With r2SCAN, for the best-conducting or the mean polarisation, we obtain for TiTe5 [Cmcm, orthorhombic] (remark: above a zero of ε1 at 0.26 eV that is too damped to count) a lowest plasmon excitation energy (polarization-averaged or polarized along the best-conducting direction) of 17.19 eV.
With r2SCAN, for the best-conducting or the mean polarisation, we obtain for Cu6LaCa2 [Imma, orthorhombic] a lowest plasmon excitation energy (polarization-averaged or polarized along the best-conducting direction) of 11.45 eV.
Calculations on W5Nb4La4O27 [P-3c1, trigonal] (wavelength: 633, thickness: 10) with r2SCAN, for the best-conducting or the mean polarisation yield a lowest plasmon excitation energy (polarization-averaged or polarized along the best-conducting direction) of 2.21 eV.
Calculations on In2Sn3Bi2 [Pnnm] with r2SCAN+rVV10, for the best-conducting or the mean polarisation yield a lowest plasmon excitation energy (polarization-averaged or polarized along the best-conducting direction) of 13.22 eV.
With r2SCAN, for the best-conducting or the mean polarisation, we obtain for Ni2O3 [R-3c] (remark: above a zero of ε1 at 1.50 eV that is too damped to count) a lowest plasmon excitation energy (polarization-averaged or polarized along the best-conducting direction) of 8.09 eV.
With r2SCAN, for the best-conducting or the mean polarisation, we obtain for Ti4HfN4 [I4/m, tetragonal] (remark: above a zero of ε1 at 1.07 eV that is too damped to count) a lowest plasmon excitation energy (polarization-averaged or polarized along the best-conducting direction) of 12.48 eV.
Calculations on Ti2LiO4 spinel with r2SCAN, for the best-conducting or the mean polarisation yield a lowest plasmon excitation energy (polarization-averaged or polarized along the best-conducting direction) of 1.57 eV.
Calculations on HfBiNd2O4 [P4/mmm, tetragonal] with r2SCAN, for the best-conducting or the mean polarisation yield a lowest plasmon excitation energy (polarization-averaged or polarized along the best-conducting direction) of 2.04 eV.